{"compound": "α-boron oxide", "system": "(01-11) facet, BO2-terminated, with O beneath, from the bulk band edges", "method": "r2SCAN", "surface electron affinity [eV]": 1.33}
{"compound": "Ni8RhSe8", "space_group": "Fm-3m", "method": "r2SCAN", "magnetization M [Bohr magnetons per atom]": 0.14}
{"compound": "Ca3Ni2Pd6Pt", "space_group": "R-3m", "method": "r2SCAN", "magnitude of the spin contribution to the nickel magnetic moment in the presence of SOC [μ_B]": 0.74}
{"compound": "lithium iron hydroxyphosphate", "space_group": "P-1", "method": "r²SCAN+U and HSE06", "static dielectric constant κ": 9.6}
{"compound": "Hg3SbAsS3", "space_group": "P2_1/c", "method": "r²SCAN+rVV10", "zz component of the Sb electric-field-gradient tensor in its principal axis system [×10²¹ V/m²]": -24.5, "Sb-site field-gradient asymmetry parameter": 0.22, "unsigned quadrupole coupling constant (QCC) of Sb [MHz]": 322, "highest Sb NQR frequency [MHz]": 95.6, "zz component of the As electric-field-gradient tensor in its principal axis system [×10²¹ V/m²]": -6.97, "As-site field-gradient asymmetry parameter": 0.47}
{"compound": "SrSi2O5", "space_group": "P-1", "method": "r²SCAN+rVV10", "remark": "with most of the surface rearranged", "elongation of the equilibrium crystal shape": 1.13, "degree of flatness of the equilibrium particle shape": 1.03, "area fraction of the dominant facet family in the Wulff shape [%]": 22, "area-averaged γ of the equilibrium crystal shape (ECS) [J/m2]": 1.12, "E_form (5 nm NP) [eV atom⁻¹]": -3.054, "sphericity Ψ of the equilibrium particle shape": 0.915}
{"compound": "CdZn3Se2STe", "space_group": "Cm", "method": "PBEsol", "remark": "doubtful", "static dielectric constant κ": 11.0}
{"compound": "Ca3Mg2Ga", "space_group": "Cmmm", "method": "r2SCAN", "average net Bader charge per Ca atom [e]": 1.23, "average net Bader charge per Mg atom [e]": -0.82, "average net Bader charge per Ga atom [e]": -2.05}
{"compound": "ZrMnCoSi2", "space_group": "I-4m2", "method": "r2SCAN", "zz component of the Zr electric-field-gradient tensor in its principal axis system [×10²¹ V/m²]": -1.28, "Zr-site field-gradient asymmetry parameter": 0.00, "unsigned quadrupole coupling constant (QCC) of Zr [MHz]": 5.44, "highest Zr NQR frequency [MHz]": 1.63, "zz component of the Mn electric-field-gradient tensor in its principal axis system [×10²¹ V/m²]": 2.26, "Mn-site field-gradient asymmetry parameter": 0.00}
{"compound": "CuZn2", "space_group": "C2/m", "method": "r2SCAN", "average net Bader charge per Cu atom [e]": -0.16, "average net Bader charge per Zn atom [e]": 0.08}
{"compound": "FeRhPdMn", "space_group": "I-4m2", "system": "at 9 GPa", "method": "LDA", "magnetization M [Bohr magnetons per atom]": 0.02}
{"compound": "LaAu2F8", "space_group": "I422", "system": "(001) surface, ending in half a plane of Au over 4 F", "method": "r2SCAN", "γ_surf [J/m2]": 0.37}